Task: estimate the DFT (r2SCAN) result for D022-TiGa3 (I4/mmm).
Answer: energy of the highest-frequency phonon mode 36 meV

Task: estimate the DFT (r2SCAN) result for β-Mg<sub>17</sub>Al<sub>12</sub>.
Answer: energy of the highest-frequency phonon mode 41 meV

Q: What does DFT (r2SCAN) give for B3 V2 (Cmcm)?
A: The energy of the highest-frequency phonon mode is 120 meV.

Task: estimate the PBEsol + SOC result for HfNb15 (Pm-3m).
Answer: energy of the highest-frequency phonon mode 27 meV

Task: estimate the PBEsol + SOC result for sudburyite (palladium monoantimonide) (P6<sub>3</sub>/mmc).
Answer: energy of the highest-frequency phonon mode 27 meV

Task: estimate the DFT (r2SCAN) result for Ca1 Sn1 Zn1 (P6<sub>3</sub>mc).
Answer: energy of the highest-frequency phonon mode 28 meV

Q: What does DFT (r2SCAN) give for ordered LaCuGe<sub>0.5</sub>Si<sub>0.5</sub> (P-6m2)?
A: The energy of the highest-frequency phonon mode is 38 meV.